Calculated properties

[DFT (r2SCAN)] LuNi2 Laves phase in Fd-3m, no. 227: volume of the conventional unit cell (Z = 8) = 343.4 Å³
[DFT (r2SCAN)] Sc3Rh4Zn5 in P-3m1, no. 164: volume of the unit cell (12 atoms) = 181.8 Å³